Q: What does DFT-r2SCAN give for Cu2InAlS4 [#82]?
A: The unit cell volume is 315.2 Å³ and the number of formula units Z is 2.

Task: estimate the LAK result for tetragonal PbTiO3 [P4mm].
Answer: unit cell volume 70.35 Å³ and number of atoms in the cell 5

Q: What does DFT-r2SCAN give for iridium sesquisulfide (Ir2S3) [#60]?
A: The unit cell volume is 315.8 Å³ and the number of formula units Z is 4.

Task: estimate the rev-vdW-DF2 result for BaPdSn3 [Fmm2].
Answer: unit cell volume (20 atoms) 570.0 Å³ and volume per atom 28.50 Å³